{"compound": "orthorhombic NbBa5N4F2", "space_group": "No. 38", "method": "r2SCAN meta-GGA", "K_0 [GPa]": 60}
{"compound": "orthorhombic HfBaF6", "space_group": "No. 67", "system": "F_i", "method": "r2SCAN with HSE06 band edges", "(+/0) charge transition level above the VBM [eV]": 1.22, "(+/0) charge transition level below the CBM [eV]": 8.31, "(0/−) charge transition level above the VBM [eV]": 2.43, "(0/−) charge transition level below the CBM [eV]": 7.09}